Calculated properties

- B3P2Sb in P-4m2, no. 115: AFQMC E_coh 4.761 eV per atom